Simulation summary

With r2SCAN, we obtain for GaLa4Ni in C2/c a calculated Eg of 0.0 eV.